crystal & space group & case & theory & out-of-plane strain normal to (0001) [%] \\
\hline
AgZnIn₂ & R-3m & -2.4% equibiaxial strain in (0001) & r²SCAN & 1.910 \\